{"formula": "PbSnS3", "sg": "Pnma", "xc": "r2SCAN+rVV10", "unit cell volume (20 atoms) [Å³]": 470.6}